Simulation summary

hexagonal La2O3 (space group P-3m1), +1% uniaxial strain along [1-100] by HSE06+BSE (remark: doubtful) => E_B of the lowest-lying direct exciton 0.490 eV, n(589 nm) with excitonic effects 2.208; vs experimental value: unstrained La2O3 (P-3m1): refractive index 2
Sr₂(NO₃)(OH)₃ (space group P6̄2m), p-type conduction by HSE06 + SOC (remark: The holes are so heavy that they may hop rather than move in bands, which the calculation assumes) => Seebeck coefficient at 300 K and a carrier concentration of 1e+18 cm⁻³ 789 μV/K, Seebeck coefficient at 300 K and a carrier concentration of 1e+19 cm⁻³ 591 μV/K, Seebeck coefficient at 300 K and a carrier concentration of 1e+20 cm⁻³ 393 μV/K, Seebeck coefficient at 300 K and a carrier concentration of 1e+21 cm⁻³ 198 μV/K
TaW (space group P1̄) by r²SCAN => calculated band gap 0.00 eV
MgPdAu₂ (space group P4/mmm) by r²SCAN => shear modulus 50.2 GPa, Young's modulus (Y) 134 GPa, Poisson's ratio 0.34, density 13.3 g cm⁻³, modulus of hydrostatic compression 137 GPa, A_U 0.62
La₂AsSe (space group C2/c) by r2SCAN+SOC (remark: doubtful: it includes the strain energy of another functional's geometry) => formation energy per atom -2.11 eV/atom
RbAgTc2O8 (space group C2/m) by r²SCAN => first-neighbor distance r(Tc–O) 1.71 Å, first-neighbor distance r(Ag–O) 2.38 Å, first-neighbor distance r(Rb–O) 2.82 Å
NaNp2Br8 (space group P-1) by r2SCAN+rVV10 => energy above hull (E_hull) 39 meV atom⁻¹, cohesive energy 3.81 eV/atom, density 5.28 g cm⁻³, E_form (SOC) -1.709 eV/atom
Nb₁₄FePt (space group P4/mmm) by r²SCAN => magnitude of m_s(Fe) with SOC 2.35 μB, total spin magnetization with SOC 0.71 μB per formula unit
PdP₃O₉ (space group P1̄) by r²SCAN => electron effective mass m_n* (density of states) 7.8 m_e, N_C (300 K) 5.5e+20 cm^-3, splitting between the lowest CB and the next like-spin CB 0.07 eV, energy of the opposite-spin conduction band minimum above the CBM 0.28 eV, hole mass 20 m_e, DOS effective mass m*_DOS (holes) 8.1 m_e
TaCuAl (space group Imma) by r²SCAN => lowest ω_opt(Γ) (< 0 if imaginary) 119.4 cm⁻¹
Ti₆GaSn (space group Amm2) by r²SCAN => d ln M/d ln V 3.10, modulus of hydrostatic compression 115 GPa
H₄PbNCl₃ (space group R3) by GGA-PBEsol => B_0 29 GPa
ordered In₀.₅Al₀.₅Sb (space group R3m) by GGA-PBEsol => harmonic average of the effective mass of holes over crystal directions 0.072 m_e
AgGaₓRh₁₋ₓO₂ (x = 0.733) (space group R3̄m), randomly mixed alloy by r²SCAN => mixing enthalpy ΔH_mix -8.0 meV atom⁻¹, ΔH_mix/[x(1 − x)] -0.164 eV per shared site, density 7.45 g cm⁻³, excess volume over the linear Vegard interpolation between end members 0.0 %
Ba2AlTeO6 (space group R-3m) by r²SCAN => formation energy per atom -2.50 eV/atom
ordered In₄.₅Ga₀.₅Bi (space group P4/mmm) by r²SCAN => unscreened free-carrier plasma energy ħω_p 6.77 eV, minimum principal-axis bare plasma energy ħω_p,min 6.53 eV, energy of the lowest-lying plasmon 11.24 eV, quasi-static Q_LSPR (−ε_1/ε_2) at 633 nm 1.5, percentage of solar radiation absorbed by an opaque slab 14 %, daylight transmittance of a 10 nm film 13 %
Tl2Np3SnS8 (space group R3m) by r2SCAN+rVV10 => first-neighbor distance r(Sn–S) 2.62 Å, first-neighbor distance r(Np–S) 2.64 Å, first-neighbor distance r(Tl–S) 2.93 Å
Ba₂Ag₂AsP (space group P6̄m2) by r2SCAN+rVV10 (remark: without LO-TO splitting) => highest phonon wavenumber at q = 0 (without LO–TO splitting) 203 cm⁻¹
Ga₅Ge (space group Cmmm) by r²SCAN => formation energy per atom 0.20 eV/atom
Li3PuO4 (space group I4/mmm) by r²SCAN => magnitude of m_s(Pu) with SOC 2.51 μB
YTaIr₂Sb₂ (space group Pmm2) by r²SCAN => density 11.54 g cm⁻³, cohesive energy 6.06 eV/atom
HfZrO4 (space group Pc), W on Hf's site next to a vacancy of Zr, an ordered alloy by r²SCAN (remark: some electrons of W_Hf–v_Zr(-7) may be the host's own; W_Hf–v_Zr(-7) may not be converged; some electrons of W_Hf–v_Zr(-8) may be the host's own; W_Hf–v_Zr(-8) may not be converged; the host may rearrange around W_Hf–v_Zr(-8); a level of W_Hf–v_Zr may be missing) => charge-state transition level (−8/−7) referenced to the VBM 4.76 eV
L12 TiCo₃ by r²SCAN => mean Ti Bader volume 8.8 Å3, mean Co Bader volume 12.4 Å3
La2Ga2In2O (space group I4/mmm) by SevenNet-l3i5 (machine-learned potential) => lowest ω_opt(Γ) (< 0 if imaginary) -312.4 cm⁻¹